Calculated properties

DFT-PBEsol gives trigonal Ba2CaScTi2O9 (P-3m1) a volume of the unit cell (15 atoms) of 191.2 Å³ and a volume per atom of 12.75 Å³.

r2SCAN+rVV10 predicts that triclinic C16H18Cl2N2OZn (P-1) has a volume of the unit cell (80 atoms) of 821.6 Å³ and a volume per atom of 10.27 Å³.

DFT-r2SCAN gives monoclinic Sr2BiAlO6 (P2_1/c) a volume of the unit cell (20 atoms) of 250.8 Å³ and a volume per atom of 12.54 Å³.

DFT (LDA) predicts that tetragonal BaCdAg2Te2F2 (P4mm) has a volume of the unit cell (8 atoms) of 168.9 Å³.

r2SCANh+SOC predicts that hexagonal KNbS2 (P-6m2) has a volume of the unit cell of 79.98 Å³ and a number of formula units Z of 1.

DFT-r2SCAN predicts that tetragonal Ag3CuS2 (I4_1/a) has a volume of the unit cell (48 atoms) of 924.0 Å³.

DFT-r2SCAN predicts that cubic Eu3Pb (Pm-3m) has a volume of the unit cell of 132.1 Å³ and a number of formula units Z of 1.

r2SCAN+rVV10 predicts that cubic Ni2In (Fd-3m) has a volume of the unit cell of 321.6 Å³ and a number of atoms in the cell of 24.

DFT (LDA) gives trigonal HfSnTe4 (P-3m1) a volume of the unit cell (6 atoms) of 174.5 Å³.

r2SCAN+D4 gives rhombohedral Au3TeBr (R3m) a volume of the unit cell (hexagonal axes) of 417.6 Å³ and a number of formula units Z of 3.

DFT (LDA) gives orthorhombic BaSnO2 (Cmc2_1) a volume of the unit cell of 290.2 Å³ and a number of atoms in the cell of 16.

DFT-r2SCAN predicts that tetragonal HfAu (P4/mmm) has a volume of the unit cell (2 atoms) of 38.80 Å³.

MS0 predicts that MgHgTe2 (R3m) has a volume of the unit cell (hexagonal axes) of 408.9 Å³ and a number of atoms in the cell of 12.

DFT-r2SCAN predicts that tetragonal U2Pt2Cd (P4/mbm) has a volume of the unit cell of 225.9 Å³ and a number of atoms in the cell of 10.

DFT-r2SCAN predicts that rock-salt TiC (Fm-3m) has a volume of the unit cell of 81.35 Å³, a number of formula units Z of 4 and a volume per atom of 10.17 Å³.

DFT-PBEsol gives cubic Zn3Sb2 (Pn-3m) a volume of the unit cell of 243.9 Å³ and a number of formula units Z of 2.

DFT-r2SCAN gives tetragonal PdCuZn2 (P4/mmm) a volume of the unit cell of 53.16 Å³, a number of formula units Z of 1 and a volume per atom of 13.29 Å³.

r2SCAN+U predicts that MnInO3 (P63cm) has a volume of the unit cell of 347.4 Å³ and a number of atoms in the cell of 30.

MS-B86bl predicts that tetragonal Mn3FeAl4 (P4/mmm) (remark: doubtful: it relaxed to a cell whose proportions differ from the given one's by over 8%) has a volume of the unit cell of 104.1 Å³ and a number of formula units Z of 1.

DFT-r2SCAN predicts that rhombohedral BaCaSe2O6 (R-3) has a volume of the unit cell (hexagonal axes) of 503.0 Å³ and a number of formula units Z of 3.

DFT-PBEsol predicts that monoclinic Pd2Ag3 (C2/m) has a volume of the unit cell of 157.1 Å³ and a number of formula units Z of 2.

DFT-r2SCAN predicts that triclinic TiNb2O4 (P-1) has a volume of the unit cell of 339.4 Å³, a number of atoms in the cell of 28 and a volume per atom of 12.12 Å³.

r2SCANh predicts that tetragonal BeCdSi2P4 (I-4) has a volume of the unit cell (Z = 2) of 301.3 Å³.

DFT-r2SCAN gives monoclinic CaTi2Nb4N10 (Cm) a volume of the unit cell of 414.1 Å³ and a number of formula units Z of 2.